Computed values

## Rh2Pt (space group Pnma)
DFT-r2SCAN results
interband ε_2 at 0.5 eV: 102
interband ε_2 at 0.75 eV: 69
interband ε_2 at 1 eV: 57
interband ε_2 at 1.25 eV: 46
interband ε_2 at 1.5 eV: 41
interband ε_2 at 2 eV: 26

## orthorhombic ZrGeTe₄(010) on top of hexagonal SrTa₄O₁₁(112̄0)
r2SCAN+rVV10 results
work of interfacial separation: 0.39 J/m2

## Cu2HgSnSe3S (space group Cm), (010) surface
DFT-r2SCAN results
remark: on (010), next to Cu, Hg and Se
r2SCAN energy of H₂ fragments coadsorbed on neighboring sites: 0.25 eV

## monoclinic TeOF₂ (space group P2₁, monoclinic)
r2SCAN+rVV10 results
specific heat c_v at 298 K: 0.448 J g⁻¹ K⁻¹

## monoclinic Cu₂AuAl₂ (space group C2/m, monoclinic)
DFT-r2SCAN results
theoretical band gap: 0.00 eV

## tetragonal sodium tetrasulfide (space group I4̄2d, tetragonal), substitutional Cl impurity at the S site, on the 16e position, fractional coordinates 0.03, 0.25, 0.3
r2SCAN with HSE06 band edges results
remark: further charges may be stable
ZPL energy for electron capture by the 0 charge state: 1.40 eV
lattice relaxation energy for electron capture by the 0 charge state: 0.47 eV
average phonon energy for electron capture in charge state 0: 41 meV
Huang–Rhys factor S (lower bound, electron capture, q = 0): 11.6
classical ΔE_b for nonradiative electron capture at charge 0: 0.46 eV
peak photon energy emitted if electron capture by the 0 charge state is radiative: 0.93 eV

## BaLaBiNiO6 (space group P1)
r2SCAN+U results
root-mean-square displacement of bismuth atoms along a at 298 K: 0.062 Å
RMS atomic displacement (Bi, b axis, 298 K): 0.061 Å
root mean square atomic displacement (Bi, ∥ c, 298 K): 0.060 Å
root-mean-square displacement of nickel atoms along a at 298 K: 0.072 Å
RMS atomic displacement (Ni, b axis, 298 K): 0.072 Å
root mean square atomic displacement (Ni, ∥ c, 298 K): 0.069 Å

## tetragonal AlB₄N₅ (space group I4̄m2, tetragonal), -1.5% equibiaxial strain in (001)
DFT-r2SCAN results
remark: without LO-TO splitting
ω_max(Γ): 1240 1/cm

## orthorhombic NaLiCaCl₄ (space group Imma, orthorhombic)
r2SCAN+rVV10 results
DOS effective mass m_d* of the conduction band: 2.0 m_e
effective conduction band density of states (300 K): 7.3e+19 cm^-3
splitting between the lowest and second-lowest conduction bands: 0.14 eV
m_h*: 2.3 m_e
valence-band density-of-states effective mass: 4.8 m_e
effective density of states in the valence band at 300 K: 2.7e+20 cm^-3

## tetragonal CrRh₆Pd (space group P4/mmm, tetragonal)
DFT-r2SCAN results
chromium site moment: 2.58 μ_B
palladium site moment: -0.25 μ_B

## tetragonal calcium copper oxychloride (space group I4/mmm, tetragonal)
r2SCAN+U results
Cu 3d orbital occupancy per atom: 9.2
band center ε_3d − E_VBM of occupied Cu states: -3.65 eV
O 2p orbital occupancy per atom: 5.3
band center ε_2p − E_VBM of occupied O states: -2.76 eV
Cl 3p orbital occupancy per atom: 5.7
band center ε_3p − E_VBM of occupied Cl states: -3.29 eV

## tetragonal Cs₂TlFeO₄ (space group I4̄, tetragonal)
r2SCAN+U results
DOS effective mass m_d* of the conduction band: 0.85 m_e
effective conduction band density of states (300 K): 2e+19 cm^-3
gap to the next-higher conduction band in the same spin channel: 0.69 eV
m_h*: 13 m_e
valence-band density-of-states effective mass: 12 m_e
effective density of states in the valence band at 300 K: 9.9e+20 cm^-3

## orthorhombic YNiRh₂Si₂ (space group Imma, orthorhombic)
DFT-r2SCAN results
interband ε_2 at 0.5 eV: 38
interband ε_2 at 0.75 eV: 32
interband ε_2 at 1 eV: 26
interband ε_2 at 1.25 eV: 25
interband ε_2 at 1.5 eV: 24
interband ε_2 at 2 eV: 19

## tetragonal FePtAu₂ (space group P4mm, tetragonal)
DFT-r2SCAN results
EFG V_zz (Fe): 4.63 ×10²¹ V/m²
Fe quadrupolar asymmetry parameter η_Q: 0.00

## rhombohedral VCo₂Pt (space group R3̄m, rhombohedral)
DFT-r2SCAN results
mass density: 12.09 g/cm3
energy above the convex hull of competing phases: 128 meV per atom
cohesion energy: 5.16 eV/atom
density of states at the Fermi level: 0.62 per eV per atom

## half-Heusler ScPtSb, (110) facet
r2SCAN+rVV10 results
workfunction: 3.96 eV

## LaYCu2O2Te2 (space group P4mm), electrons
HSE06 + SOC results
thermoelectric power (TEP) at 900 K with doping of 1e+18 per cubic centimetre: -658 uV/K
thermoelectric power (TEP) at 900 K with doping of 1e+19 per cubic centimetre: -460 uV/K
thermoelectric power (TEP) at 900 K with doping of 1e+20 per cubic centimetre: -264 uV/K
thermoelectric power (TEP) at 900 K with doping of 1e+21 per cubic centimetre: -108 uV/K

## Ni2Co(PO4)2 (space group P21)
r2SCAN+U results
EFG V_zz (Co): -9.35 ×10²¹ V/m²
Co quadrupolar asymmetry parameter η_Q: 0.29
magnitude of the Co quadrupole coupling constant: 95.0 MHz
highest ν_NQR(Co): 20.2 MHz

## rhombohedral Ta₃W(PO₄)₆ (space group R3, rhombohedral)
r2SCAN+U results
EFG V_zz (W): 1.53 ×10²¹ V/m²
W quadrupolar asymmetry parameter η_Q: 0.00

## monoclinic Tm₂Cr₂C₃ (space group C2/m, monoclinic)
DFT-r2SCAN results
11 component of the elastic stiffness tensor in Voigt notation: 273 GPa
12 component of the elastic stiffness tensor in Voigt notation: 95.5 GPa
13 component of the elastic stiffness tensor in Voigt notation: 109 GPa
22 component of the elastic stiffness tensor in Voigt notation: 276 GPa
23 component of the elastic stiffness tensor in Voigt notation: 104 GPa
33 component of the elastic stiffness tensor in Voigt notation: 305 GPa

## SnTaF7 (space group P21/m), electrons
r2SCAN + SOC results
remark: The electrons are so heavy that they may hop rather than move in bands, which the calculation assumes
thermoelectric power (TEP) at 900 K with doping of 1e+18 per cubic centimetre: -819 uV/K
thermoelectric power (TEP) at 900 K with doping of 1e+19 per cubic centimetre: -621 uV/K
thermoelectric power (TEP) at 900 K with doping of 1e+20 per cubic centimetre: -422 uV/K
thermoelectric power (TEP) at 900 K with doping of 1e+21 per cubic centimetre: -226 uV/K

## SrMg2SnSi (space group I4mm)
DFT-PBEsol results
lattice parameter a: 4.584 Å
lattice constant c: 11.78 Å
mass density: 3.797 g/cm3
nearest-neighbor distance averaged over all atoms: 2.850 Å

## cubic SrF₂(110) on top of olivine-type Ca₂GeO₄(100), fit 2
r2SCAN+rVV10 results
work of interfacial separation: 0.780 J/m2
shortest distance across the interface: 2.28 Å
interface dipole: -0.0438 eV

## L12 Pt3Zn (space group Pm-3m)
DFT-r2SCAN results
ħω_ph at 50% of cumulative ρ(77 K): 11 meV